Computed values

Formula; Symmetry; System; Method; Remark; Calculated band gap [eV]
HgCd5S2Te4; P3m1; -; B1WC; -; 0.8
AgGa7; No. 225; -; r2SCAN; -; 0.0
Mg2IrGa3; No. 194; -; r2SCAN; -; 0.0
DySbO4; No. 2; -; HSE06; 4f levels left out; 4.3
BaSrVWO6; No. 166; -; HSE06; -; 1.1
Cs4BiB3N6; No. 229; -; r2SCAN; -; 0.0
W5Pb; No. 65; -; BEEF-vdW; -; 0.0
In2GaAl3P6; C222; -; SOGGA11-X; -; 4.0
ordered In0.125Ga0.875Te0.25Se0.75; No. 156; +1.6% biaxial strain parallel to (0001); HSE06+D3; -; 0.8
PbTi2O6; No. 162; -; HSE06; -; 2.4
Mg2Sc6O; No. 225; -3.6% biaxial strain parallel to (001); HSE06; -; 0.0
Sr3In6Sn5; Pmmn; -; r2SCAN; -; 0.0